Compound	Space group	Functional	Result
Cs3La2PaSe6	C2/m	r2SCAN+rVV10	largest on-site spin moment (sphere-integrated) 1.23 Bohr magnetons
FePt6Ga	P4/mmm	r²SCAN	largest on-site spin moment (sphere-integrated) 3.64 Bohr magnetons
NaLi6IrO6	C2/m	r²SCAN	largest on-site spin moment (sphere-integrated) 0.86 Bohr magnetons
ScVCu4Zn2	P4/mmm	r²SCAN	largest on-site spin moment (sphere-integrated) 1.51 Bohr magnetons
MnIr3Al2	P4/mmm	r²SCAN	largest on-site spin moment (sphere-integrated) 3.90 Bohr magnetons
Mn2Pd3O8	C2/m	r2SCAN+U	largest on-site spin moment (sphere-integrated) 4.00 Bohr magnetons
Ti3Pt2Zn2	Cmmm	r²SCAN	largest on-site spin moment (sphere-integrated) 0.72 Bohr magnetons
Ti2PtGa3	P6_3/mmc	r²SCAN	largest on-site spin moment (sphere-integrated) 0.97 Bohr magnetons; E(best non-AM order) − E(best AM order) -22 meV per magnetic atom